Simulation summary

Task: estimate the hybrid DFT (HSE06) result for the (010) surface of ZnBe2Se3 in Cc (ending in ZnBeSe over Se, from the bulk band edges).
Answer: surface electron affinity 2.8 eV

Task: estimate the DFT (r2SCAN) result for the (210) surface of PtSnTe in P213 (ending in Te over Pt, from the bulk band edges).
Answer: surface electron affinity 4.7 eV

Task: estimate the DFT (r2SCAN) result for CuAlGeS4(110) surface in #82 (outermost layer a half-occupied layer of GeS2, subsurface CuAlS2, from the bulk band edges).
Answer: surface electron affinity 4.0 eV

Task: estimate the hybrid DFT (HSE06) result for Bi2Se3(10-1) surface in #11 (outermost layer Se, subsurface Se and Bi, from the bulk band edges).
Answer: surface electron affinity 4.3 eV

Q: What does DFT (r2SCAN) give for Si3Ge2Sn(100) surface in #119 (hydrogen-terminated film, 8.0 Å thick)?
A: The surface electron affinity is 3.5 eV.

Q: What does r2SCAN+rVV10 give for RbAgUS3(001) surface in #63 (outermost layer S, subsurface U, from the bulk band edges)?
A: The surface electron affinity is 4.7 eV.

Task: estimate the DFT (PBEsol) result for ordered Ga0.8Al0.2P0.8As0.2(100) surface in #119 (3.9 Å thick film).
Answer: surface electron affinity 3.6 eV

Q: What does r2SCAN+rVV10 give for the (111) surface of PBr7 in Pnma (ending in Br over Br and 2 Br, from the bulk band edges)?
A: The surface electron affinity is 4.6 eV.